Within DFT-r2SCAN, Ca₂Ir₂ZnGa₃ (Cm, no. 8) is found to have a colour CIELAB (L*) of 80, a colour CIELAB (a*) of 2, a colour CIELAB (b*) of 7 and a colour CIELAB (C*) of 7.
Li₄MgPt₂Zn (P-4m2, no. 115) was studied in DFT-r2SCAN, where its colour CIELAB (L*) equals 87, its colour CIELAB (a*) equals -2, its colour CIELAB (b*) equals 11 and its colour CIELAB (C*) equals 11.
Sc2InB2 (Cmmm) was studied in DFT-r2SCAN, where its colour CIELAB (L*) equals 71, its colour CIELAB (a*) equals 4, its colour CIELAB (b*) equals -2 and its colour CIELAB (C*) equals 5.
Within DFT-r2SCAN, ScCu₅Zn₂ (P4/mmm, no. 123) is found to have a colour CIELAB (L*) of 76, a colour CIELAB (a*) of 12, a colour CIELAB (b*) of 4 and a colour CIELAB (C*) of 13.
Within DFT-r2SCAN, VRh3 (Pm-3m) is found to have a colour CIELAB (L*) of 91, a colour CIELAB (a*) of -3, a colour CIELAB (b*) of 2 and a colour CIELAB (C*) of 4.
Within DFT-r2SCAN, Ta₁₀Nb (C2/m, no. 12) is found to have a colour CIELAB (L*) of 69, a colour CIELAB (a*) of 12 and a colour CIELAB (C*) of 13.
HfCu₅Au₆ (Immm, no. 71) was studied in DFT-r2SCAN, where its colour CIELAB (L*) equals 82, its colour CIELAB (a*) equals 2, its colour CIELAB (b*) equals 3 and its colour CIELAB (C*) equals 3.
LaAu₂In₂ (P4/nmm, no. 129) was studied in DFT-r2SCAN, where its colour CIELAB (L*) equals 77, its colour CIELAB (a*) equals 6, its colour CIELAB (b*) equals 10 and its colour CIELAB (C*) equals 11.
Within DFT-r2SCAN, RhPd2Zn3Ga3 (P-62m) is found to have a colour CIELAB (L*) of 81, a colour CIELAB (a*) of -2, a colour CIELAB (b*) of 9 and a colour CIELAB (C*) of 9.
Within DFT-r2SCAN, Sc4Sb2O (I4/mmm) is found to have a colour CIELAB (L*) of 61, a colour CIELAB (a*) of 3, a colour CIELAB (b*) of -6 and a colour CIELAB (C*) of 7.
Within DFT-r2SCAN, Zr₆AlP₂ (P-62m, no. 189) is found to have a colour CIELAB (L*) of 80, a colour CIELAB (a*) of 3, a colour CIELAB (b*) of 13 and a colour CIELAB (C*) of 13.
Within DFT-r2SCAN, ZrPd8Sn2 (C2/m) is found to have a colour CIELAB (L*) of 79, a colour CIELAB (a*) of -2, a colour CIELAB (b*) of 2 and a colour CIELAB (C*) of 2.
Zr₃NiRhCuAl₃ (P-6, no. 174) was studied in DFT-r2SCAN, where its colour CIELAB (L*) equals 81, its colour CIELAB (a*) equals -2, its colour CIELAB (b*) equals 6 and its colour CIELAB (C*) equals 7.
Sr₂Pd₅As₄ (Fmmm, no. 69) was studied in DFT-r2SCAN, where its colour CIELAB (L*) equals 74, its colour CIELAB (a*) equals -3, its colour CIELAB (b*) equals 8 and its colour CIELAB (C*) equals 8.
Within DFT-r2SCAN, CaLa₂Zn (P4/mmm, no. 123) is found to have a colour CIELAB (L*) of 83, a colour CIELAB (a*) of 1, a colour CIELAB (b*) of 1 and a colour CIELAB (C*) of 2.
Within DFT-r2SCAN, HfPd₁₂Al₃ (P4/mmm, no. 123) is found to have a colour CIELAB (L*) of 83, a colour CIELAB (a*) of -3, a colour CIELAB (b*) of 1 and a colour CIELAB (C*) of 3.
Heusler SmCu₂In was studied in DFT-r2SCAN, where its colour CIELAB (L*) equals 77, its colour CIELAB (a*) equals -6, its colour CIELAB (b*) equals 6 and its colour CIELAB (C*) equals 9.
La₂RhCu (P2₁/m, no. 11) was studied in DFT-r2SCAN, where its colour CIELAB (L*) equals 77, its colour CIELAB (a*) equals 2 and its colour CIELAB (C*) equals 2.
Ca₂Cu₃As₄ (Ibam, no. 72) was studied in DFT-r2SCAN, where its colour CIELAB (L*) equals 70, its colour CIELAB (a*) equals 0.00, its colour CIELAB (b*) equals 2 and its colour CIELAB (C*) equals 2.
Within DFT-r2SCAN, Hf₃MoAl₈ (R3m, no. 160) is found to have a colour CIELAB (L*) of 79, a colour CIELAB (a*) of 0.00, a colour CIELAB (b*) of 0.00 and a colour CIELAB (C*) of 1.
CdMn₇O₁₂ (Im-3, no. 204) was studied in r²SCAN+U, where its colour CIELAB (L*) equals 46, its colour CIELAB (a*) equals -3, its colour CIELAB (b*) equals 1 and its colour CIELAB (C*) equals 3.
HfNbSb (Pmmn, no. 59) was studied in DFT-r2SCAN, where its colour CIELAB (L*) equals 78, its colour CIELAB (a*) equals 0.00, its colour CIELAB (b*) equals 1 and its colour CIELAB (C*) equals 1.
Within DFT-r2SCAN, Mg2AgGa7 (P-4m2) is found to have a colour CIELAB (L*) of 86, a colour CIELAB (a*) of -1, a colour CIELAB (b*) of -2 and a colour CIELAB (C*) of 2.
La₆BiP₂Se₃ (C2/m, no. 12) was studied in r²SCAN+rVV10, where its colour CIELAB (L*) equals 58, its colour CIELAB (a*) equals -5, its colour CIELAB (b*) equals -3 and its colour CIELAB (C*) equals 6.